At the GGA-PBEsol level, WGeSi [P-62m, hexagonal] shows a cell volume of 135.6 Å³ and a number of atoms in the cell of 9.
According to GGA-PBEsol, Ga3InP2As2 [P-4m2, tetragonal] has a cell volume (8 atoms) of 180.8 Å³.